Formula  Space group  Method  Result
Zr2Ti2SbAs  I4mm  r²SCAN  cell volume 229.7 Å³; number of formula units Z 2; volume per atom 19.14 Å³
AlCaLiSb2  Pmmm, #47  GGA-PBE  cell volume (Z = 1) 167.9 Å³
Ba2AlGa3O8  P1  r²SCAN  cell volume 217.7 Å³; number of formula units Z 1; volume per atom 15.55 Å³
β-sodium disulphide  -  RPBE  cell volume (8 atoms) 193.9 Å³
Hf6AlSiC4  P-6m2  PET-OMat-S (machine-learned potential)  cell volume 180.3 Å³; number of atoms in the cell 12; volume per atom 15.03 Å³
Bi2Fe2O5  P-3, #147  r2SCAN+U+rVV10  cell volume (54 atoms) 755.5 Å³
gallium monophosphide  -  r²SCAN  cell volume (8 atoms) 162.1 Å³; volume per atom 20.26 Å³
Cu5In  P-62m, #189  MACE-MPA-0 (machine-learned potential)  cell volume (Z = 1) 81.74 Å³
Li4Nb3O12Ta  R3, #146  r²SCAN  cell volume (hexagonal axes) 633.6 Å³; number of formula units Z 3
disilver sulfide  P21/m, #11  GGA-PBEsol  cell volume (6 atoms) 116.4 Å³
GaTe  R3m  PBE+D3(BJ)  cell volume (hexagonal axes) 357.3 Å³; number of formula units Z 6
As8Sc7Ti  Fm-3m, #225  r²SCAN  cell volume 1281 Å³; number of atoms in the cell 64